Calculated properties

Compound, Symmetry, Method, Remark, Total magnetic moment per formula unit [μB]
Sn4HfO6, "P-421c, #114", r²SCAN, -, 0.00
AlCuLiBS4, "Pc, #7", r²SCAN, -, 0.00
Al6CoFe5, "Cmmm, #65", r2SCAN+rVV10, another spin order may be lower, 5.51
CdCl2-type NiI2, -, vdW-DF2, in its own antiferromagnetic order, 0.00
Bi3Gd3O8Cl2, "P4mm, #99", GGA-PBE, -, 7.00
ReZnCl6, "P-31c, #163", r2SCAN+rVV10, -, 0.00
VMgO2, "C2/m, #12", MGGAC, -, 0.00
Sn3Pt2Mn3Li, "Imm2, #44", r²SCAN, -, 11.81
HfP2S6, "Fdd2, #43", r²SCAN, -, 0.00
ZnS, "R-3m, #166", r2SCAN+rVV10, -, 0.00
Ba4Ra2O, "C222, #21", GGA-PBEsol, -, 0.00
Cs2AgGdBr6, Fm-3m, GGA-PBEsol, the magnetic order is undecided, 0.00
IrGaGe, P4mm, r²SCAN, -, 0.00
SnMnBaSb, "Cmcm, #63", r²SCAN, another spin order may be lower, 4.19
Zr2Eu2BaTe7, "Cccm, #66", PBE+U, another spin order may be lower, 13.96
SrMgSnO4, Pmc21, r²SCAN, -, 0.00
Hf2LuCN, "P3m1, #156", r²SCAN, -, 0.42
L10 CoPt, P4/mmm, r²SCAN, -, 2.42
hexagonal Sc3In, P63/mmc, GGA-PBE, -, 1.43
Sn3Sc5, "P63/mcm, #193", PBE+D3, -, 0.00
AlGaCu2O4, "P2/m, #10", r2SCAN+rVV10, -, 0.00
NiTeO3, "P6322, #182", r2SCAN+U, -, 0.00
Li2Sr3Bi3, Cmcm, r2SCAN+rVV10, the magnetic order is undecided, 0.76
CuBC4N4, "P-43m, #215", r²SCAN, -, 0.00